- Ti3Mg (P-6m2, No. 187): r2SCAN ρλ figure of merit along the worst transport axis 33.3 ×10⁻¹⁶ Ω m²
- Au7Mn (I4/mmm, No. 139): r2SCAN ρλ figure of merit along the worst transport axis 12.6 ×10⁻¹⁶ Ω m², current spin polarisation P 37 %